monoclinic YCCl (space group C2/m)
functional: r2SCAN+rVV10
transport spin polarization (negative if minority spins dominate): 0.0 %
rms Fermi velocity: 7.13 10⁵ m/s
smallest principal value of the plasma frequency tensor: 0.17 eV
ρλ: 24.0 10⁻¹⁶ Ω m²
minimum ρλ over the transport axes: 12.8 10⁻¹⁶ Ω m²
maximum plasma frequency over all directions: 5.52 eV

orthorhombic YRuB$_{2}$ (space group Pnma)
functional: r²SCAN
transport spin polarization (negative if minority spins dominate): 0.0 %
smallest principal value of the plasma frequency tensor: 2.07 eV
maximum plasma frequency over all directions: 2.25 eV
ρλ: 21.6 10⁻¹⁶ Ω m²
minimum ρλ over the transport axes: 19.5 10⁻¹⁶ Ω m²
ρλ figure of merit along the least favorable axis: 24.5 10⁻¹⁶ Ω m²

hexagonal RbW$_{4}$S$_{8}$ (space group P$\bar{6}$m2)
functional: r2SCAN+rVV10
transport spin polarization (negative if minority spins dominate): 0.0 %
rms Fermi velocity: 3.42 10⁵ m/s
smallest principal value of the plasma frequency tensor: 0.66 eV
ρλ: 50.1 10⁻¹⁶ Ω m²
minimum ρλ over the transport axes: 35.1 10⁻¹⁶ Ω m²
ρλ figure of merit along the least favorable axis: 338.1 10⁻¹⁶ Ω m²

orthorhombic NbNiP$_{2}$ (space group Pnma)
functional: r²SCAN
transport spin polarization (negative if minority spins dominate): 0.0 %
smallest principal value of the plasma frequency tensor: 2.42 eV
maximum plasma frequency over all directions: 3.03 eV
ρλ: 26.2 10⁻¹⁶ Ω m²
minimum ρλ over the transport axes: 22.6 10⁻¹⁶ Ω m²
ρλ figure of merit along the least favorable axis: 31.4 10⁻¹⁶ Ω m²